## RbInGe2Br8 in No. 2
r2SCAN+rVV10 results
atomic volume: 34 Å3/atom